First-principles data

## tetragonal MgF₂(100) deposited on bcc Ta(100)
r2SCAN+rVV10 results
remark: an idealized interface; this method failed its lab check
inverse interface capacitance with frozen ions: -1.7 m²/F
added equivalent oxide thickness with frozen ions: -0.6 Å

## LaCrSi₂ (Cmcm, no. 63)
SevenNet-0 (machine-learned potential) results
remark: not the ground state; without LO-TO splitting
highest zone-center phonon: 312 cm-1

## Cs₂Ca(TeO₃)₂ (R3̄m, no. 166)
DFT (r2SCAN) results
energy above hull: 7 meV/atom
cohesive energy: 4.12 eV/atom
density: 4.75 g/cm³
formation energy with spin-orbit coupling: -1.835 eV/atom

## K2NiF4-type K₂MnF₄
r2SCAN+U shifted to the HSE06 gap results
refractive index at long wavelengths: 1.43
electronic permittivity: 2.06
refractive index at 589 nm: 1.44
birefringence at long wavelengths: 0.002
birefringence at 589 nm: 0.003
Abbe number: 79
lab value: size of the birefringence = 0.0042 (at 632.8 nm, 300 K)